Simulation summary

[DFT-PBEsol] monoclinic CsH₂N (space group P2₁/m), (010) facet, t_film = 10.4 Å: surface energy = 0.15 J/m2
[PBEsol+SOC] rhombohedral Co₂Se₃ (space group R3̄c), (0001) facet, t_film = 5.2 Å: surface energy = 0.79 J/m2
[DFT (r2SCAN)] tetragonal AlCoMn (space group I4mm), (001) facet: surface energy = 1.63 J/m2
[r2SCAN+rVV10] luzonite-type As₄Ga₃In, (100) facet, outermost layer a half-occupied layer of Ga, subsurface 2 As: surface energy = 0.97 J/m2